First-principles data

We ran r²SCAN on intermetallic BaSn$_{3}$ (I4/mmm, tetragonal) and found that its unit cell volume is 1017 Å³ and its number of atoms in the cell is 32.

We ran GGA-PBEsol on TiSi$_{3}$C$_{4}$ (P3m1, trigonal) and found that its unit cell volume is 87.74 Å³ and its number of formula units Z is 1.

When TiCaAsI (Pmm2, orthorhombic) is calculated with GGA-PBEsol, the unit cell volume (Z = 1) is 122.2 Å³ and the volume per atom is 30.54 Å³.

We ran SevenNet-0 (machine-learned potential) on La2YAl3O9 (Cmmm) and found that its unit cell volume is 324.3 Å³ and its number of formula units Z is 2.

We ran r2SCAN+rVV10 on La-123 (La-123) and found that its unit cell volume is 176.9 Å³, its number of atoms in the cell is 13 and its volume per atom is 13.61 Å³.

We ran rigid-ion Morse (force field) on barium strontium zirconium oxide (BaSrZr$_{2}$O$_{6}$) (Pmm2, orthorhombic) (remark: doubtful) and found that its unit cell volume is 145.8 Å³, its number of formula units Z is 1 and its volume per atom is 14.58 Å³.

We ran PET-MAD-S 1.6 (machine-learned potential) on tantalum titanium aluminum boride (TaTi$_{2}$AlB) (P4/mmm, tetragonal) and found that its unit cell volume is 77.48 Å³ and its number of atoms in the cell is 5.

When AgLa$_{2}$LiO$_{2}$Se$_{2}$ (P$\bar{4}$m2, tetragonal) is calculated with GGA-PBEsol, the unit cell volume (8 atoms) is 150.4 Å³ and the volume per atom is 18.80 Å³.

We ran r2SCAN+rVV10 on silver gold fluoride (AgAuF$_{2}$) (C2/m, monoclinic) and found that its unit cell volume is 117.9 Å³, its number of atoms in the cell is 8 and its volume per atom is 14.74 Å³.

We ran PET-OMat-S (machine-learned potential) on ordered In$_{0.5}$Al$_{0.5}$P$_{0.5}$Sb$_{0.5}$ (Pmm2, orthorhombic) and found that its unit cell volume (4 atoms) is 111.9 Å³ and its volume per atom is 27.99 Å³.

We ran r²SCAN on intermetallic Hf$_{6}$GaPb (Fm$\bar{3}$m, cubic) and found that its unit cell volume is 672.6 Å³ and its number of atoms in the cell is 32.

When potassium tantalum niobium oxide (K$_{2}$TaNbO$_{6}$) (P4/mmm, tetragonal) is calculated with PET-OMat-S (machine-learned potential), the unit cell volume is 132.0 Å³ and the number of formula units Z is 1.

When intermetallic Sr$_{6}$PtBi$_{2}$ (P$\bar{6}$2m, hexagonal) is calculated with GGA-PBEsol, the unit cell volume (9 atoms) is 316.7 Å³.

We ran vdW-DF-cx on intermetallic Li$_{2}$AgIn (F$\bar{4}$3m, cubic) and found that its unit cell volume is 283.2 Å³ and its number of formula units Z is 4.

We ran r²SCAN on NdTe2 (P4/nmm) and found that its unit cell volume (Z = 2) is 186.8 Å³.

When lead bismuth tantalum oxide (Pb$_{2}$BiTaO$_{6}$) (Amm2, orthorhombic) is calculated with GGA-PBEsol, the unit cell volume (Z = 2) is 332.8 Å³.

When barium palladium antimonide (BaPdSb) (P6$_{3}$/mmc, hexagonal) is calculated with r²SCAN, the unit cell volume is 181.5 Å³, the number of formula units Z is 2 and the volume per atom is 30.25 Å³.

We ran HSE06 on aluminum tantalum nitride (AlTaN$_{2}$) (P6$_{3}$/mmc, hexagonal) and found that its unit cell volume is 74.72 Å³ and its number of formula units Z is 2.

We ran r2SCAN+U on Cu20Fe2O13 (C2) and found that its unit cell volume (Z = 2) is 928.2 Å³.

When hafnium niobium sulfide (HfNb$_{3}$S$_{2}$) (Pmma, orthorhombic) is calculated with r²SCAN, the unit cell volume (Z = 2) is 219.1 Å³.

We ran MACE-MPA-0 (machine-learned potential) on ordered Mg$_{0.5}$Cd$_{0.25}$Hg$_{0.25}$Se (Cm, monoclinic) and found that its unit cell volume (16 atoms) is 461.7 Å³.

We ran GGA-PBE on C40 chromium disilicide and found that its unit cell volume (9 atoms) is 106.9 Å³.

We ran r2SCANh on InVO$_{4}$ (indium vanadate) (Cmcm, orthorhombic) and found that its unit cell volume (Z = 4) is 322.6 Å³.

When cadmium tin phosphide chalcopyrite is calculated with PBE+D3, the unit cell volume (16 atoms) is 403.4 Å³.